Computed values

C<sub>14</sub>H<sub>18</sub>Cl<sub>2</sub>N<sub>2</sub>Pt in P2<sub>1</sub>/c, monoclinic / r2SCAN+rVV10 / cell volume (Z = 2): 723.7 Å³
AuCu<sub>2</sub>AsSe<sub>3</sub>S in Cm, monoclinic / PBE+D4 / cell volume: 349.1 Å³ / number of formula units Z: 2 / volume per atom: 21.82 Å³
LiUN<sub>2</sub> in I4<sub>1</sub>/amd, tetragonal / PET-OMat-S (machine-learned potential) / cell volume (16 atoms): 213.0 Å³
InAl<sub>3</sub>P<sub>3</sub>As in P3m1, trigonal / LDA / cell volume: 174.0 Å³ / number of atoms in the cell: 8 / volume per atom: 21.74 Å³
HfZr9In2 in Pmmm / r²SCAN / cell volume: 272.3 Å³ / number of formula units Z: 1 / volume per atom: 22.69 Å³
NaLaHf<sub>2</sub>O<sub>6</sub> in Fm-3m, cubic / GGA-PBEsol / cell volume (Z = 4): 533.0 Å³
Zr2Co2Sn in Cmmm / LDA / cell volume (10 atoms): 166.4 Å³ / volume per atom: 16.64 Å³
Ni<sub>4</sub>CuSe<sub>8</sub> in F-43m, cubic / PET-OMat-S (machine-learned potential) / cell volume (52 atoms): 1018 Å³
InGa<sub>4</sub>P<sub>4</sub>Sb in Cm, monoclinic / N12 / cell volume: 446.6 Å³ / number of formula units Z: 2
Al<sub>3</sub>N<sub>2</sub>P in I-4m2, tetragonal / PET-MAD-S 1.6 (machine-learned potential) / cell volume: 158.5 Å³ / number of formula units Z: 2
TaCu in Pm-3m, cubic / GGA-PBEsol / cell volume (Z = 1): 29.30 Å³ / volume per atom: 14.65 Å³
HgTe in P63/mmc / SevenNet-0 (machine-learned potential) / cell volume: 139.9 Å³ / number of formula units Z: 2 / volume per atom: 34.99 Å³
CuMnF<sub>6</sub> in I4/mmm, tetragonal / r²SCAN / cell volume: 217.4 Å³ / number of atoms in the cell: 16
TaBiS<sub>5</sub> in Pm, monoclinic / GGA-PBEsol (remark: doubtful: it relaxed to a cell whose proportions differ from the given one's by over 8%) / cell volume (7 atoms): 183.8 Å³
YInGa2Al2Sb6 in Cm / LDA / cell volume (Z = 2): 735.2 Å³
SrMgPd<sub>2</sub>Zn in I-4m2, tetragonal / PET-MAD-S 1.6 (machine-learned potential) / cell volume: 207.3 Å³ / number of formula units Z: 2
WMoO6 in C2/m / MACE-MPA-0 (machine-learned potential) (remark: doubtful) / cell volume: 229.2 Å³ / number of formula units Z: 2
LiNbO3 in P4mm / HSE / cell volume (Z = 1): 62.24 Å³ / volume per atom: 12.45 Å³
CoPt<sub>3</sub>Al<sub>12</sub> in P4/mmm, tetragonal / PET-OMat-S (machine-learned potential) / cell volume: 235.6 Å³ / number of formula units Z: 1
CeYbPo<sub>3</sub> in Cmcm, orthorhombic / r2SCAN+rVV10 / cell volume (20 atoms): 704.4 Å³
Mn<sub>2</sub>P<sub>2</sub>S<sub>3</sub>Se<sub>3</sub> in R3, rhombohedral / r2SCAN+rVV10 / cell volume (hexagonal axes, 30 atoms): 655.0 Å³
SnPb<sub>2</sub>SiO<sub>8</sub> in Immm, orthorhombic / TM / cell volume: 290.1 Å³ / number of formula units Z: 2
CaCuTeF in P4/nmm, tetragonal / HSE / cell volume (8 atoms): 153.1 Å³
PbCaHf<sub>2</sub>O<sub>6</sub> in P4/mmm, tetragonal / GGA-PBEsol / cell volume (Z = 1): 136.0 Å³